DFT results

formula, symmetry, system, functional, result
Sr2Cu2HfS5(10-1), C2/m, "terminated by Cu over S, from the bulk band edges", HSE06, surface IP 5.19 eV
chondrodite Mg5Si2O8F2(10-2), -, "terminated by Mg over F and O, from the bulk band edges", HSE06, surface IP 6.70 eV
H2HgNCl, Pmma, "atomically thin sheet, layer count 2", SCAN+rVV10, surface IP 8.04 eV
RbSrSb(001), P4/nmm, -, r²SCAN, surface IP 2.62 eV
RhSbS(001), P213, 6.0 Å thick film, HSE06, surface IP 5.23 eV
LaAg2InF8(101), P2/m, "terminated by F over F and 2 F, from the bulk band edges", r²SCAN, surface IP 7.14 eV
In4P3Sb, R3m, "(11-20) surface, 6.4 Å film", PBEsol, surface IP 5.05 eV
ordered ZnS0.4Te0.6(100), I-4m2, 8.2 Å thick film, HSE12s, surface IP 5.73 eV
Sr3Sc2O6, I4/mmm, "(101) surface, ending in ScO over O, from the bulk band edges", HSE06, surface IP 5.10 eV
MgBiS2Br, -, "(100) thin film, thickness: approx. 13 Å, indexing: ordered cell, substitution: La for outermost Bi", WC, IP 3.53 eV
MgAg2GeO4, I-4, "(100) surface, 12.5 Å film", HSE12s, surface IP 7.19 eV
MnSnVF6(10-10), P-31c, "terminated by a half layer of Sn2F4 over MnV, from the bulk band edges", HSE06, surface IP 4.46 eV